We ran r2SCAN+U+rVV10 on monoclinic C₈H₁₈Cl₃FeN₂O₆ (C2) and found that its net moment is 0.13 μB per atom.